{"formula": "amorphous Zn-Sn-Zr-Al-O (cation ratio Zn:Sn:Zr:Al = 29:28:22:21)", "xc": "r2SCAN+rVV10", "remark": "a learned potential made the glass", "ion-clamped dielectric constant": 3.96, "total static dielectric constant": 14.8}
{"formula": "amorphous Si-Ga-Zn-W-O (cation ratio Si:Ga:Zn:W = 30:26:25:19)", "xc": "r2SCAN+rVV10", "remark": "a learned potential made the glass", "ion-clamped dielectric constant": 3.03, "total static dielectric constant": 8.35}